DFT results

Crystal & Symmetry & Method & Result \\
\hline
MgCdHg2Se4 & Pm & r2SCAN+D3(BJ)-ATM & unit cell volume 225.4 Å³; number of atoms in the cell 8; volume per atom 28.18 Å³ \\
Pa2SCl8 & C2/m & r2SCAN+rVV10 & unit cell volume (22 atoms) 757.7 Å³; volume per atom 34.44 Å³ \\
ScTi4Ga5 & P4/mmm & PBEsol & unit cell volume 156.0 Å³; number of formula units Z 1 \\
Ag3In4 & C2/m & TM & unit cell volume 316.6 Å³; number of formula units Z 2; volume per atom 22.62 Å³ \\
Sr4Te3I2 & C2/m & r2SCAN+rVV10 & unit cell volume 741.1 Å³; number of formula units Z 2 \\
LaOs2In2B & P4/mmm & BEEF-vdW & cell volume V (6 atoms) 115.4 Å³ \\
SrCu2TiSe4 & Ama2 & PET-OMAD-S (machine-learned potential) & unit cell volume (32 atoms) 737.9 Å³; volume per atom 23.06 Å³ \\
CuAl3 & P4/mmm & EAM (force field) & volume of the conventional unit cell (Z = 1) 62.19 Å³ \\
ReCo3Si4 & R3 & r2SCAN & conventional cell volume (hexagonal axes) 279.8 Å³; number of atoms in the cell 24 \\
pyrochlore Y2V2O7 & - & r2SCAN+rVV10 & cell volume V (Z = 8) 991.8 Å³ \\
Cr2IBrCl2 & Pm & r2SCAN+rVV10 & cell volume 161.1 Å³; number of formula units Z 1; volume per atom 26.85 Å³ \\
CSi9 & I-4m2 & PBE & volume of the conventional unit cell (Z = 2) 363.4 Å³; volume per atom 18.17 Å³ \\
Na2AlGaTe4 & I-42m & vdW-DF-C09 & cell volume V (16 atoms) 445.4 Å³ \\
Fe2AlB2 & Cmmm & SevenNet-l3i5 (machine-learned potential) & cell volume 92.44 Å³; number of atoms in the cell 10 \\
BN & F-43m & PBEsol & cell volume 46.96 Å³; number of atoms in the cell 8 \\
La4As2PTe & P2/m & r2SCAN+rVV10 & volume of the conventional unit cell (Z = 1) 239.8 Å³ \\
Ca2MgAsClI2 & Pm & BEEF-vdW & unit cell volume 269.6 Å³; number of atoms in the cell 7 \\
Sc3AuAl2 & P4/mmm & PBEsol & unit cell volume (6 atoms) 113.3 Å³; volume per atom 18.88 Å³ \\
Ce3AlCl3 & Pm-3m & r2SCAN & conventional cell volume 210.3 Å³; number of atoms in the cell 7 \\
Ta2C & R-3m & PBEsol & volume of the unit cell (hexagonal axes, 9 atoms) 123.3 Å³; volume per atom 13.70 Å³ \\
NH4OF5 & C2 & r2SCAN & cell volume 249.0 Å³; number of formula units Z 2 \\
In3Al3SbP3As2 & Cm & PBEsol & unit cell volume (Z = 2) 601.2 Å³ \\
NiAs-type ScTe & - & LDA & conventional cell volume 95.94 Å³; number of atoms in the cell 4 \\
ilmenite TiFeO3 & R-3 & MACE-MPA-0 (machine-learned potential) & unit cell volume (hexagonal axes, Z = 6) 331.7 Å³ \\
MgPd3B & Pnma & r2SCAN & volume of the conventional unit cell (20 atoms) 280.2 Å³ \\
Sr2Sc2O5 & Immm & r2SCAN & unit cell volume (Z = 4) 486.4 Å³ \\
Rb2NaZnF6 & Fm-3m & HSE06 & unit cell volume (Z = 4) 618.4 Å³; volume per atom 15.46 Å³ \\
LuMgCrS4 & Imma & r2SCAN & volume of the unit cell (Z = 4) 591.1 Å³ \\
RbLi2SbBr6 & R-3 & LDA & volume of the unit cell (hexagonal axes, 30 atoms) 940.5 Å³ \\
L12 FePd3 & Pm-3m & r2SCAN & unit cell volume (4 atoms) 57.92 Å³ \\
Ta2Mn & I4/mmm & r2SCAN & cell volume 92.94 Å³; number of atoms in the cell 6 \\
Nb2CrSi6 & C222 & r2SCAN & unit-cell volume 248.0 Å³; number of atoms in the cell 18; volume per atom 13.78 Å³ \\